Simulation summary

DFT-HSE06 gives RbKSb₂S₄ in C2, no. 5 ((001) biaxial strain, ε = +0.8%) a cell volume per atom of 32.7 Å^3/atom.
DFT-r2SCAN predicts that HfZrSnN in P6̄m2, no. 187 has a cell volume per atom of 17.0 Å^3/atom.
DFT-r2SCAN predicts that AsPO₅ in P2₁2₁2₁, no. 19 has a phonon free energy at 50 K of 98 meV per atom, a phonon free energy at 100 K of 98 meV per atom, a phonon free energy at 200 K of 93 meV per atom, a phonon free energy at 298 K of 83 meV per atom, a phonon free energy at 600 K of 22 meV per atom and a phonon free energy at 1000 K of -110 meV per atom.
DFT-r2SCAN gives Li8Sm7Ge10 in Cmmm (remark: metallic, and in good metals electrons carry most of the heat) a bulk modulus divided by modulus of rigidity of 1.26, a longitudinal sound velocity v_L of 4.71 km/s, a shear-wave speed c_s of 2.92 km/s, a v_m of 3.22 km/s, a θ_D of 355 K and a minimum lattice thermal conductivity of 0.80 W m⁻¹ K⁻¹.